Simulation summary

| formula | symmetry | case | method | remark | result |
|---|---|---|---|---|---|
| hexagonal Y₃MnInS₇ | P6₃ | - | DFT-HSE06 | - | computed direct band gap 3.02 eV |
| FePt5Ga2 | Cmmm | - | DFT-r2SCAN | - | net spin moment 0.0 μB per atom |
| trigonal RaSr₂O₃ | P3̄m1 | - | DFT-r2SCAN | - | computed spin-orbit-corrected direct band-gap energy 2.98 eV |
| monoclinic AgInGa₂ | C2/m | - | DFT-r2SCAN | - | density of states at the Fermi level 0.32 per eV per atom |
| orthorhombic CaMgB₁₄ | Imma | Ca vacancy, growth conditions giving the lowest defect formation energy | r2SCAN with HSE06 band edges | - | defect formation enthalpy with the Fermi energy at midgap 0.65 eV |
| MnOF | Imma | - | r2SCAN+U | - | mean Bader atomic volume of manganese 8.2 Å^3; mean Bader atomic volume of oxygen 14.8 Å^3; mean Bader atomic volume of fluorine 14.4 Å^3 |
| orthorhombic UMoO₄ | Cmmm | - | r2SCAN+U | - | hole effective density of states (Nv) at 300 K 3.1e+19 per cm³; spacing between the uppermost valence band and the next one of like spin 0.74 eV; energy distance to the opposite-spin VBM 1.72 eV |
| cubic Sr₄ZnTi₃O₁₂ | Im3̄m | - | DFT-HSE06 | - | computed band gap in one spin channel 4.44 eV |
| orthorhombic Cs₂RbHf₃Ge₃SbO₁₆ | Cmc2₁ | - | r2SCANh | without LO-TO splitting | highest Γ-point phonon frequency 884 cm-1 |
| monoclinic Ho₂Mo₂C₃ | C2/m | - | DFT-r2SCAN | - | Ho 5d orbital occupancy per atom 2.0; Mo 4d orbital occupancy per atom 5.0; centre of gravity of the occupied Mo 4d states with respect to the Fermi energy -3.11 eV; C 2p orbital occupancy per atom 3.2; centre of gravity of the occupied C 2p states with respect to the Fermi energy -3.48 eV |
| C20H13BrO2S | P-1 | - | DFT-HSE06 | - | computed direct band gap 3.40 eV; computed SOC-corrected band gap 3.36 eV |
| hexagonal Ag₆AuIn | P6̄m2 | - | DFT-r2SCAN | - | ε″ (interband, 3 eV) 3.5; ε″ (interband, 5 eV) 4.0 |